Calculated properties

Mn3B7O13F (R3c); r2SCAN+U; mean force-constant self-term for Mn 145 N/m; mean force-constant self-term for B 546 N/m; mean force-constant self-term for O 422 N/m; mean force-constant self-term for F 72 N/m